DFT results

AuPd2Lu2YMg3 (Amm2)
functional: GGA-PBEsol
unit-cell volume (18 atoms): 374.0 Å³

CdCu2SiSe3Te (Cm)
functional: PBEsol+U
unit-cell volume: 372.9 Å³
number of formula units Z: 2

Au2Cu2Ti3 (I4/mmm)
functional: r²SCAN
unit-cell volume: 213.5 Å³
number of atoms in the cell: 14

HfGeAs (P4/nmm)
functional: r²SCAN
unit-cell volume (Z = 2): 110.7 Å³
volume per atom: 18.45 Å³

Al2CrZr3C2 (P3m1)
functional: GGA-PBEsol
unit-cell volume (8 atoms): 123.6 Å³

Sn4Y3Ca2 (P2_1/c)
functional: r²SCAN
unit-cell volume: 530.3 Å³
number of atoms in the cell: 18

PbSiGeC (I2_12_12_1)
functional: GGA-PBEsol
unit-cell volume: 301.6 Å³
number of formula units Z: 4
volume per atom: 18.85 Å³

WSr2O5 (C2/m)
functional: GGA-PBEsol
unit-cell volume (Z = 4): 548.9 Å³

Pb2TeS (P4/mmm)
functional: GGA-PBE
unit-cell volume: 126.6 Å³
number of formula units Z: 1

MoSe4 (P1)
functional: r2SCAN+rVV10
unit-cell volume (Z = 12): 1537 Å³
volume per atom: 25.61 Å³

Pb2Cd2CuAu (F222)
functional: AM05
unit-cell volume: 524.6 Å³
number of formula units Z: 4
volume per atom: 21.86 Å³

Zn4Se2STe (Pm)
functional: GGA-PBEsol
unit-cell volume: 183.3 Å³
number of formula units Z: 1
volume per atom: 22.92 Å³

TiC (P3m1)
functional: GFN1-xTB (tight binding)
remark: doubtful: it relaxed to a cell whose proportions differ from the given one's by over 8%
unit-cell volume (6 atoms): 76.93 Å³
volume per atom: 12.82 Å³

Li2CN2 (I4/mmm)
functional: HSE06
unit-cell volume (Z = 2): 116.6 Å³

Hf4Ba5Te13 (I4/mmm)
functional: r²SCAN
unit-cell volume: 1607 Å³
number of atoms in the cell: 44

Al3P2As (Imm2)
functional: PET-MAD-S 1.6 (machine-learned potential)
unit-cell volume: 255.5 Å³
number of formula units Z: 2
volume per atom: 21.29 Å³